compound  space group  theory  remark  result
Ni₇Pd₅  C2/m  PBEsol  -  total magnetic moment per formula unit 6.52 μB
GaCsCl₄  Ccce  PBE  -  net magnetic moment 0.00 μB/formula unit
Ni₂Ti₄P₃  Amm2  r²SCAN  -  total magnetization 0.00 μB per formula unit
Pd5SbP  P4/mmm  r²SCAN  -  net moment per formula unit 0.00 μB
SnMnSb₂O₈  Cmmm  optB88-vdW  not the ground state  magnetic moment per formula unit 4.80 μB
Pd₂CoFe  Pmmm  r²SCAN  another spin order may be lower  total magnetic moment 5.86 μB per formula unit
P₂OSF₄  P2₁/m  r2SCAN+D4  -  total magnetic moment 0.00 μB per formula unit
NiCuRbF₆  Imma  r²SCAN  -  net magnetisation per formula unit 0.00 μ_B